First-principles data

[r²SCAN] CaBiO3 [R3], at 600 K: lattice thermal conductivity κL in the a direction = 2.2 W/(m K), κph ∥ b = 2.2 W/(m K), κph ∥ c = 1.8 W/(m K)
[r2SCAN+U] Sr2MnTaO6 [P21/c], at 600 K: κ_lat = 2.1 W/(m K), lattice thermal conductivity without isotope scattering = 2.1 W/(m K), κL at 100 nm grain size = 2.0 W/(m K), lattice contribution to the thermal diffusivity = 0.68 mm²/s, CV per unit volume = 3.10 MJ/(m³ K), Cv-weighted anharmonic phonon linewidth as % of frequency = 6.4
[r2SCAN+U] CuCr(PO4)2 [P21/m], at 300 K: lattice thermal conductivity κL in the a direction = 7.9 W/(m K), κph ∥ b = 8.3 W/(m K), κph ∥ c = 8.2 W/(m K)
[r2SCAN+rVV10] ordered Zr₀.₅Ti₀.₅S₃ [Pm], at T = 300 K: lattice thermal conductivity κL in the a direction = 6.9 W/(m K), κph ∥ b = 12 W/(m K), κph ∥ c = 1.5 W/(m K)